With hybrid DFT (HSE06), we obtain for a (100)-oriented surface of tetragonal Al₅PSb₄ (I-4, #82) (slab thickness = 19.0 Å) a surface ionization energy of 4.99 eV.
With hybrid DFT (HSE06), we obtain for the (100) surface of Ba2TaMoO6 (Fm-3m) (ending in TaMoO4 over Ba2O2, from the bulk band edges) a surface ionization energy of 4.15 eV.
With hybrid DFT (HSE06), we obtain for a (010)-oriented surface of α-SrTa₂O₆ (outermost layer a half-occupied layer of SrO₂, subsurface O, from the bulk band edges) a surface ionization energy of 7.32 eV.
With hybrid DFT (HSE06), we obtain for a (001)-oriented surface of tetragonal MgNiO₂ (P4/mmm, #123) (outermost layer MgO, subsurface NiO, from the bulk band edges) a surface ionization energy of 5.44 eV.